DFT results

Q: What does r²SCAN give for MnRu in Pm-3m?
A: The unit-cell volume (Z = 1) is 26.84 Å³.

Task: estimate the r²SCAN result for Cd$_6$Te$_3$SSe$_2$ in Cm.
Answer: unit-cell volume 750.3 Å³ and number of atoms in the cell 24

Task: estimate the r²SCAN result for Hf$_3$Ir$_2$PdAl$_3$ in P$\bar{6}$2m.
Answer: unit-cell volume 153.3 Å³, number of formula units Z 1 and volume per atom 17.03 Å³

Q: What does HSE give for NaSmO$_2$ in Fd$\bar{3}$m?
A: The unit-cell volume is 954.2 Å³ and the number of formula units Z is 16.

Task: estimate the HSE result for CuHg$_2$AlSe$_2$S$_2$ in Fmm2.
Answer: unit-cell volume (32 atoms) 759.3 Å³

Q: What does GGA-PBEsol give for Y$_2$S$_2$Te in I4/mmm?
A: The unit-cell volume is 260.2 Å³ and the number of atoms in the cell is 10.

Q: What does GGA-PBE give for Nb$_7$C$_3$Te$_8$ in P$\bar{3}$m1?
A: The unit-cell volume (18 atoms) is 404.8 Å³.

Q: What does GGA-PBEsol give for Zn$_2$SnMg$_2$Se$_5$ in I4mm?
A: The unit-cell volume is 418.5 Å³ and the number of formula units Z is 2.